First-principles data

| formula | space group | system | functional | remark | result |
|---|---|---|---|---|---|
| Fe3Ni2Rh3 | Immm | - | r²SCAN | - | resistivity–mean free path product along the worst axis 17.7 ×10⁻¹⁶ Ω m²; transport spin polarization Pt 85 % |
| BaSrCa2Pd | P4/mmm | - | r²SCAN | - | bare intraband plasma frequency ħω_p 2.92 eV; minimum principal-axis bare plasma energy ħω_p,min 2.86 eV; lowest plasmon frequency 5.24 eV; −Re(ε)/Im(ε) at a wavelength of 633 nm 0.87; solar absorptance at zero transmittance 39 %; light transmittance τv of a 10 nm layer 53 % |
| ZnBe2Se3 | Cc | Va_Se, on the 4a site, fractional coordinates 0.14, 0.1, 0.39 | r²SCAN with HSE06 band edges | further charges may be stable | zero-phonon line energy E_ZPL for capture of an electron by the defect with charge +2 1.99 eV; dFC (electron capture, initial charge state +2) 0.83 eV; mean phonon energy of the q → q − 1 electron-capture transition with q = +2 18 meV; lower bound on the HR factor for electron capture at charge +2 45.0; classical NMP barrier (e⁻ capture, initial charge state +2) 0.41 eV; emission maximum assuming radiative electron capture by a center of charge +2 1.16 eV |
| NbPtZn | P-6m2 | - | r²SCAN | - | minimum optical phonon frequency ω_min at the Γ point (imaginary modes negative) 85.81 cm⁻¹; phonon contribution to the basal-plane electrical resistivity at 300 K 29.12 μΩ·cm; phonon contribution to the c-axis resistivity at 300 K 11.06 μΩ·cm; total EPC strength λ 0.421; electronic mean free path at T = 300 K 6.508 nm |